| Crystal | Space group | Functional | Result |
|---|---|---|---|
| ZnGaSnAs$_{3}$ | Imm2, orthorhombic | DFT-HSE06 | volume of the unit cell 296.7 Å³; number of formula units Z 2 |
| RhCuAl$_{2}$ | P4/mmm, tetragonal | DFT (LDA) | volume of the conventional unit cell 50.85 Å³; number of atoms in the cell 4 |
| AuCuSn | P4/nmm, tetragonal | PET-OMat-S (machine-learned potential) | volume of the conventional unit cell (Z = 2) 112.6 Å³ |
| Y$_{2}$NiGe$_{2}$ | C2/m, monoclinic | DFT-r2SCAN | unit-cell volume 394.6 Å³; number of atoms in the cell 20 |
| ScRhPb | Pnma, orthorhombic | r2SCAN+SOC | unit cell volume (Z = 4) 243.3 Å³ |
| MgZn$_{2}$Bi$_{2}$ | P$\bar{3}$m1, trigonal | DFT-PBEsol | unit cell volume 124.5 Å³; number of atoms in the cell 5 |
| PaRuAsH | P4/nmm, tetragonal | DFT-r2SCAN | unit-cell volume 116.5 Å³; number of formula units Z 2 |
| mu-Ta$_{7}$Ni$_{6}$ | - | DFT-r2SCAN | unit-cell volume (hexagonal axes) 557.4 Å³; number of formula units Z 3 |
| KNa$_{3}$SiO$_{4}$ | P$\bar{1}$, triclinic | DFT-r2SCAN | cell volume V 244.1 Å³; number of formula units Z 2 |
| orthorhombic sodium tantalum oxide | Pnma, orthorhombic | DFT-r2SCAN | cell volume V (Z = 4) 234.0 Å³; volume per atom 11.70 Å³ |
| Al$_{2}$TeSeAt$_{2}$ | P$\bar{1}$, triclinic | rVV10 | cell volume V 429.9 Å³; number of formula units Z 2 |
| CdAsO$_{2}$Cl | P1, triclinic | HSE06+D3 | cell volume V 176.2 Å³; number of atoms in the cell 10; volume per atom 17.62 Å³ |
| Cr$_{3}$FeO$_{6}$ | R3, rhombohedral | MACE-MPA-0 (machine-learned potential) | cell volume V (hexagonal axes) 309.5 Å³; number of atoms in the cell 30; volume per atom 10.32 Å³ |
| KGaHfCl$_{6}$ | P$\bar{3}$1c, trigonal | r2SCAN+rVV10 | unit cell volume 526.1 Å³; number of atoms in the cell 18 |
| CaSn$_{2}$ZnO$_{4}$ | P4mm, tetragonal | r2SCAN+rVV10 | volume of the unit cell 118.1 Å³; number of atoms in the cell 8 |
| Sr$_{3}$Fe$_{4}$O$_{9}$ | Im$\bar{3}$, cubic | r2SCAN+U | unit cell volume 2111 Å³; number of formula units Z 8 |
| CuHg$_{2}$BS$_{4}$ | I$\bar{4}$, tetragonal | r2SCAN+D4 | volume of the unit cell 304.0 Å³; number of atoms in the cell 16 |
| Ni$_{2}$Pd | P2/m, monoclinic | DFT-PBEsol | volume of the conventional unit cell (6 atoms) 71.50 Å³ |
| Cd$_{2}$In$_{2}$O$_{5}$ | P6$_{3}$/mmc, hexagonal | MACE-MPA-0 (machine-learned potential) | cell volume (18 atoms) 276.1 Å³ |
| La$_{2}$NiIrSi$_{2}$ | Imm2, orthorhombic | DFT-PBEsol | unit cell volume (12 atoms) 245.0 Å³; volume per atom 20.42 Å³ |
| K$_{8}$Sr$_{8}$PbSn$_{7}$HCl$_{38}$F | P1, triclinic | DFT-r2SCAN | volume of the conventional unit cell 1734 Å³; number of formula units Z 1 |
| Co$_{3}$Zn$_{2}$Ge$_{2}$ | R$\bar{3}$m, rhombohedral | DFT-PBEsol | volume of the conventional unit cell (hexagonal axes, 21 atoms) 262.3 Å³ |
| Zr$_{4}$GeSb$_{2}$ | I4/mcm, tetragonal | DFT-PBE | unit-cell volume 640.6 Å³; number of formula units Z 4 |
| Ga$_{3}$BAs$_{4}$ | I$\bar{4}$2m, tetragonal | DFT-r2SCAN | cell volume V 322.2 Å³; number of atoms in the cell 16 |